We ran r2SCAN+U on Ba3Mn2RuO9 (R3m) and found that its energy above hull (E_hull) is 12 meV/atom and its density ρ is 6.34 g/cc.